Computed values

Compound; Space group; Theory; Result
Ag3GeS3Cl; P21; r²SCAN+rVV10; "cell volume V 345.1 Å³; number of atoms in the cell 16; volume per atom 21.57 Å³"
strontium zinc oxide (SrZnO₂); Cmcm, orthorhombic; BEEF-vdW; "unit cell volume 233.2 Å³; number of formula units Z 4; volume per atom 14.58 Å³"